Computed values

## La₄COS₂ (No. 10)
DFT (r2SCAN) results
reflectance dip wavelength: 540 nm
reflectivity at the dip wavelength: 17 %